bismuth iridium oxide (Bi6IrO12) in P-1, No. 2 was studied in DFT-r2SCAN, where its unit cell volume equals 282.0 Å³, its number of formula units Z equals 1 and its volume per atom equals 14.84 Å³.